Simulation summary

r2SCAN+U gives As2 O9 Sr2 V1 in Cc a 46 component of the elastic stiffness tensor in Voigt notation of -3.6 GPa.
r2SCAN predicts that Mn1 Nb1 Ti4 in C2/m has a 11 component of the elastic stiffness tensor in Voigt notation of 239 GPa, a 12 component of the elastic stiffness tensor in Voigt notation of 115 GPa, a 13 component of the elastic stiffness tensor in Voigt notation of 95.0 GPa, a 22 component of the elastic stiffness tensor in Voigt notation of 222 GPa, a 23 component of the elastic stiffness tensor in Voigt notation of 95.8 GPa and a 33 component of the elastic stiffness tensor in Voigt notation of 229 GPa.
r2SCAN predicts that Co1 Ga1 Mn1 Ta1 in F-43m has a 11 component of the elastic stiffness tensor in Voigt notation of 389 GPa, a 12 component of the elastic stiffness tensor in Voigt notation of 155 GPa and a 44 component of the elastic stiffness tensor in Voigt notation of 144 GPa.
r2SCAN predicts that La1 Rh2 Si1 in Cmcm has a 44 component of the elastic stiffness tensor in Voigt notation of 49.5 GPa, a 55 component of the elastic stiffness tensor in Voigt notation of 79.9 GPa and a 66 component of the elastic stiffness tensor in Voigt notation of 39.5 GPa.